DFT results

crystal	space group	theory	remark	result
BaMg3TiN4 (barium magnesium titanium nitride)	Cm, #8	r²SCAN	signs depend on the cell's orientation	linear electro-optic coefficient r21 1.35 pm/V; linear electro-optic coefficient r51 1.11 pm/V; linear electro-optic coefficient r13 0.86 pm/V; linear electro-optic coefficient r11 0.38 pm/V
EuCo4P3	P4/mmm	SevenNet-0 (machine-learned potential)	-	elastic stiffness coefficient c44 28.82 GPa; ν (Hill average) 0.343; speed of sound (longitudinal, polycrystalline) 4.795 km/s; transverse sound velocity v_t of the polycrystalline aggregate 2.343 km/s; elastic-constant Debye temperature T_D 322.9 K